Simulation summary

According to r2SCAN+rVV10, Sb₂Sr₂Zn (space group Pmma) has a net magnetic moment of 0.00 μB/formula unit. According to DFT (r2SCAN), triiron silicide (space group Pm3̄m) has a net magnetic moment of 7.57 μB per formula unit.